Calculated properties

Compound	Symmetry	Theory	Average distance from Sn to its 6 nearest neighbors [Å]	Average distance from Ge to its 6 nearest neighbors [Å]
Sr₄Ca₂SnGeTe₈	C2/m, no. 12	DFT-HSE06	3.202	3.121